Computed values

r²SCAN predicts that ordered Ta0.5Nb0.5N [Pm, No. 6] (Pm ordered phase, 33% dissimilar pairs) has a formation energy per atom of -1.4 eV atom⁻¹.

r2SCAN+D3(BJ) gives ordered Hf0.25Ti0.25Zr0.5O2 [C2, No. 5] a formation energy per atom of -3.5 eV atom⁻¹.